Computed values

According to r²SCAN+rVV10 with HSE06 band edges, arsenic substituting for selenium in Ga2TeSe4 (I4/m) (optimal growth conditions for forming the defect) has a ΔHf (EF = E_VBM + Eg/2) of 0.93 eV. At the r²SCAN with HSE06 band edges level, fluorine substituting for sulfur in Ag2B2SeS3 (C2) (growth environment most conducive to this defect, lattice site 4c (0.26, 0.22, 0.35)) shows a ΔHf (EF = E_VBM + Eg/2) of 1.21 eV. According to r²SCAN+rVV10 with HSE06 band edges, antisite selenium on the bromine sublattice in Ba3InSe4Br (I4/mcm) (optimal growth conditions for forming the defect) has a ΔHf (EF = E_VBM + Eg/2) of -0.21 eV. According to r²SCAN with HSE06 band edges, a magnesium vacancy in MgTiIrAl (F-43m) (optimal growth conditions for forming the defect) (remark: further charges may be stable) has a ΔHf (EF = E_VBM + Eg/2) of -0.54 eV. At the r²SCAN with HSE06 band edges level, iron substituting for indium in bixbyite indium oxide (Ia-3) (Wyckoff site 8a, (x, y, z) = (0, 0, 0), atomic chemical potentials minimizing the defect formation energy) shows a ΔHf (EF = E_VBM + Eg/2) of 0.61 eV. According to r²SCAN with HSE06 band edges, interstitial O in MgCdO2 (R-3m) (in the growth that favours it most) (remark: further charges may be stable) has a ΔHf (EF = E_VBM + Eg/2) of 2.95 eV. At the r²SCAN with HSE06 band edges level, a boron vacancy in BiSc(BO3)2 (R-3) (optimal growth conditions for forming the defect) (remark: further charges may be stable) shows a ΔHf (EF = E_VBM + Eg/2) of 1.08 eV. At the r²SCAN with HSE06 band edges level, Cl on O's site in Sc3GaO6 (R-3) (site 18f at 0.03 0.21 0.4, in the growth that favours it most) shows a ΔHf (EF = E_VBM + Eg/2) of 1.77 eV. According to r²SCAN with HSE06 band edges, holmium substituting for lead in Pb3ZrTi2O9 (Cm) (Wyckoff site 2a, (x, y, z) = (0, 0, 0), atomic chemical potentials minimizing the defect formation energy) (remark: further charges may be stable) has a ΔHf (EF = E_VBM + Eg/2) of 0.33 eV. According to r²SCAN with HSE06 band edges, magnesium substituting for aluminum in Al2AsP (P-4m2) (optimal growth conditions for forming the defect) (remark: further charges may be stable) has a ΔHf (EF = E_VBM + Eg/2) of 0.77 eV. At the r²SCAN with HSE06 band edges level, oxygen substituting for fluorine in palladium tetrafluoride (PdF4) (Fdd2) (16b lattice site, (x, y, z) = (0.11, 0.09, 0.26), host decomposition phases as chemical reservoirs) shows a ΔHf (EF = E_VBM + Eg/2) of 2.29 eV. According to r²SCAN+rVV10 with HSE06 band edges, Er on Ga's site in zinc-blende GaSb (F-43m) (in the growth that favours it most) has a ΔHf (EF = E_VBM + Eg/2) of 2.22 eV. At the r²SCAN+rVV10 with HSE06 band edges level, beryllium substituting for aluminum in AgMg2AlSe4 (I-42m) (optimal growth conditions for forming the defect) (remark: further charges may be stable) shows a ΔHf (EF = E_VBM + Eg/2) of 0.44 eV. According to r²SCAN with HSE06 band edges, a sulfur vacancy in BaPt2S3 (P4_12_12) (8b (0.17 0.26 0.75), allowed μi giving the lowest defect E_form) (remark: further charges may be stable) has a ΔHf (EF = E_VBM + Eg/2) of 1.67 eV. At the r²SCAN with HSE06 band edges level, phosphorus substituting for silicon in silicon carbide (SiC) (P6_3mc) (2b site (1/3, 2/3, 0.44), under the growth conditions most favorable for the defect) (remark: further charges may be stable) shows a ΔHf (EF = E_VBM + Eg/2) of 0.07 eV. At the r²SCAN with HSE06 band edges level, an yttrium vacancy in gamma-yttrium disilicate (optimal growth conditions for forming the defect) shows a ΔHf (EF = E_VBM + Eg/2) of 2.42 eV. According to r²SCAN with HSE06 band edges, Mg vacancy in MgSi2B12 (Pnma) (in the growth that favours it most) (remark: further charges may be stable) has a ΔHf (EF = E_VBM + Eg/2) of 0.17 eV. At the r²SCAN with HSE06 band edges level, Sb on Ge's site in type-II clathrate Ge (Fd-3m) (site 32e at 0.22 0.22 0.22, in the growth that favours it most) (remark: further charges may be stable) shows a ΔHf (EF = E_VBM + Eg/2) of 0.07 eV. At the r²SCAN with HSE06 band edges level, lithium substituting for magnesium in SrMgGe (Pnma) (optimal growth conditions for forming the defect) shows a ΔHf (EF = E_VBM + Eg/2) of -0.23 eV. According to r²SCAN with HSE06 band edges, a strontium vacancy in matlockite-type strontium fluorochloride (optimal growth conditions for forming the defect) has a ΔHf (EF = E_VBM + Eg/2) of 0.66 eV. At the r²SCAN+rVV10 with HSE06 band edges level, antisite zinc on the magnesium sublattice in MgZnTe2 (I-42d) (optimal growth conditions for forming the defect) shows a ΔHf (EF = E_VBM + Eg/2) of 0.03 eV. According to r²SCAN with HSE06 band edges, Pb on Bi's site in Bi2ZnZrO6 (R3) (site 3a at 0 0 0, in the growth that favours it most) (remark: further charges may be stable) has a ΔHf (EF = E_VBM + Eg/2) of -0.12 eV. According to r²SCAN with HSE06 band edges, a lanthanum vacancy in H-type lanthanum disilicate (2i site at (0.24, 0.72, 0.35), under the growth conditions most favorable for the defect) (remark: further charges may be stable) has a ΔHf (EF = E_VBM + Eg/2) of 0.72 eV. According to r²SCAN+rVV10 with HSE06 band edges, erbium substituting for indium in MgIn2SnAs4 (I-42m) (optimal growth conditions for forming the defect) has a ΔHf (EF = E_VBM + Eg/2) of 1.59 eV.